Al2Br3P [I-42d, #122], silicon on the phosphorus site; r2SCAN, against HSE06's band edges; energy of the defect's acceptor level (E_VBM = 0) 1.61 eV; ionization energy of the deepest defect level, measured from the nearer band edge 1.61 eV; defect luminescence band maximum 1.66 eV; classical barrier for nonradiative carrier capture 1.11 eV
N2OsSr2 [C2/m, #12]; DFT-r2SCAN; density of states at the Fermi energy including spin-orbit interaction 0.29 per eV per atom